Simulation summary

Within DFT (r2SCAN), hexagonal V3C2P (P6_3/mmc, No. 194) is found to have an interband ε2 (0.5 eV) of 75, an interband ε2 (0.75 eV) of 43, an interband ε2 (1 eV) of 24, an interband ε2 (1.25 eV) of 26, an interband ε2 (1.5 eV) of 25 and an interband ε2 (2 eV) of 20. MgPd2Si (Pnma) was studied in DFT (r2SCAN), where its permittivity at 633 nm (ε1) equals -4.6 and its permittivity at 633 nm (ε2) equals 17.